According to r2SCAN meta-GGA, double perovskite Ba2CaIrO6 has a magnetic moment of 0.00 μB per formula unit.